PBEsol predicts that a (001) slab of TiPdP (with a thickness of about 11 Å, orientation given in the ordered crystal's own axes) has an electronic DOS in a window of about ±0.2 eV centered on the Fermi energy of 0.923 states/eV per atom.

r2SCAN gives NbAu<sub>5</sub> [Cmmm] (under biaxial strain of +2% in the (001) plane) an electronic DOS in a window of about ±0.2 eV centered on the Fermi energy of 0.758 states/eV per atom, an energy difference ΔE with respect to the unstrained lattice of 3.087 meV/atom and a ⟨σ<sub>∥</sub>⟩ (tension positive) of 1.448 GPa.

rVV10 predicts that Nb<sub>3</sub>Te<sub>2</sub> [I4/mmm] has an electronic DOS in a window of about ±0.2 eV centered on the Fermi energy of 0.522 states/eV per atom, a G<sub>H</sub> of 27.54 GPa, an E<sub>Hill</sub> of 71.90 GPa, a single-crystal elastic constant C11 of 184.6 GPa, a single-crystal elastic constant C12 of 63.21 GPa and a single-crystal elastic constant C13 of 22.50 GPa.

SG4 gives the (110) Mg<sub>3</sub>Y<sub>4</sub>Ru<sub>2</sub> surface [P2/m] (d<sub>slab</sub> = 6.8 Å) an electronic DOS in a window of about ±0.2 eV centered on the Fermi energy of 0.753 states/eV per atom.